Computed values

| Crystal | Symmetry | Theory | Remark | Result |
|---|---|---|---|---|
| Ni5As2 | P63cm | r2SCAN meta-GGA | - | per-atom electron population of the occupied Ni(3d) states 8.9; centroid of the occupied Ni 3d PDOS (E_F = 0) -2.02 eV; per-atom electron population of the occupied As(4s) states 1.6; centroid of the occupied As 4s PDOS (E_F = 0) -12.94 eV; per-atom electron population of the occupied As(4p) states 3.8; centroid of the occupied As 4p PDOS (E_F = 0) -5.61 eV |
| CuIrS2 | P21/m | r2SCAN meta-GGA | has imaginary modes | maximum imaginary frequency in the phonon spectrum (given as negative) -16 cm-1; maximum phonon wavenumber 462 cm-1 |